First-principles data

formula & functional & remark & vibrational entropy (300 K) [k_B per atom] & zero-point energy (ZPE) [meV atom⁻¹] \\
\hline
amorphous SnO2–ZnO (64 mol% SnO2, 36 mol% ZnO) & r²SCAN+rVV10 & a learned potential made the glass & 2.49 & 65.6 \\